Calculated properties

According to DFT-r2SCAN, the 189Os Mössbauer spectrum of RaOsO3 (space group P63/mmc) has an Os IS (vs. 189Ir source) of 1.11 mm/s.

At the DFT-r2SCAN level, the 189Os Mössbauer spectrum of Yb2MgOsO6 (space group R-3) shows an Os IS (vs. 189Ir source) of 0.02 mm/s.

At the DFT-r2SCAN level, the 189Os Mössbauer spectrum of TmOsB4 (space group Pbam) shows an Os IS (vs. 189Ir source) of 0.11 mm/s.

According to DFT-r2SCAN, Os-189 Moessbauer spectrometry of cubic Ra2OsH6 (space group Fm-3m) has an Os IS (vs. 189Ir source) of 0.44 mm/s and an e²qQ for Os of 0.00 mm/s.

According to DFT-r2SCAN, Os-189 Moessbauer spectrometry of tetragonal ThOsSi3 (space group I4mm) has an Os IS (vs. 189Ir source) of -0.37 mm/s.